Computed values

According to r2SCAN+rVV10 with HSE06 band edges, P42/mnm SnO2(100) on R-3m Ba3V2O8(01-12) has a valence offset (film less substrate) of -0.81 eV and a conduction offset (film less substrate) of -3.30 eV.
According to DFT (r2SCAN), intermetallic Li₂CaMg₁₀ (Fmmm, orthorhombic) has an interband ε2 (3 eV) of 3.8 and an interband ε2 (5 eV) of 1.0.
At the HSE06+D3(BJ) level, BiN₂F₅ (Immm, orthorhombic) (sheared by +2.4% between the [010] and [100] axes) shows a calculated smallest direct gap of 4.849 eV, an energy relative to the unstrained cell of 0.273 meV/atom and a shear stress of 0.090 GPa.
At the DFT (r2SCAN) level, Cs₂NpO₂(SO₄)₂ (P2₁/c, monoclinic) shows a volume of 18.2 Å³ per atom.
At the DFT (r2SCAN) level, the yttrium copper tin sulfide Y₃CuSnS₇ (P6₃, hexagonal) (remark: signs depend on the cell's orientation) shows a piezoelectric strain coefficient (d14) of -2.5 pC/N, a piezoelectric strain coefficient (d15) of -5.4 pC/N, a piezoelectric strain coefficient (d31) of -5.9 pC/N and a piezoelectric strain coefficient (d33) of 17.9 pC/N.
At the DFT-PBEsol level, Ag2CuPS4 (I-4) shows a lowest optical phonon at the zone centre (negative if imaginary) of 18.44 cm⁻¹.
At the DFT-PBEsol level, CsB₃S₅ (P1, triclinic) (under uniaxial strain of +1.5% in the [100] direction) shows a volume of 23.1 Å³ per atom.
At the hybrid DFT (HSE06) level, the potassium palladium protactinium sulfide KPdPaS₃ (Cmcm, orthorhombic) shows a calculated band gap of 1.59 eV.
At the DFT (r2SCAN) level, intermetallic W₅RuPt₄ (P4/mmm, tetragonal) shows an absorption of a small sphere in water (400 to 700 nm) of 9.3 μm²/μm³ and an absorption of a small sphere in water (700 to 1350 nm) of 3.5 μm²/μm³.
According to the study of a defect (r2SCAN+rVV10, against HSE06's band edges), Be in an interstitial position in Cu₂ZnGeTe₃S (Cm, monoclinic) has a defect's formation energy in mid-gap, under the growth that favours it of 2.62 eV and an interstitial's formation energy in mid-gap, from its element of 1.16 eV.
According to DFT (r2SCAN), intermetallic Ni₃Sn₄ (C2/m, monoclinic) has an interband ε2 (3 eV) of 18 and an interband ε2 (5 eV) of 8.9.
According to DFT (r2SCAN), the calcium tin arsenide Ca₄SnAs (P4/mmm, tetragonal) has an energy above hull of 54 meV/atom, a cohesive energy of 3.32 eV/atom, a density of 3.07 g/cm³ and a formation energy with spin-orbit coupling of -0.913 eV/atom.